Calculated properties

Q: What does r2SCAN+rVV10 give for HgSb2F12 (P-1, No. 2)?
A: The electron effective mass at 20° from the normal to the ac plane is 0.61 m₀, the effective mass m_n* for electrons 14° away from the a axis is 0.69 m₀ and the effective mass of electrons along the ab-plane normal is 1.0 m₀.

Q: What does r2SCAN+rVV10 give for C24H27NO6 (P1)?
A: The electron effective mass along [100] is 1.8 m₀.

Q: What does r2SCAN+U give for AgCuNiF6 (P-31c)?
A: The m_e* (∥ ab) is 4.6 m₀.

Task: estimate the r2SCAN+rVV10 result for CsAgPuTe3 (Cmcm, No. 63).
Answer: electron effective mass along [100] 4.4 m₀ and electron effective mass along c 5.5 m₀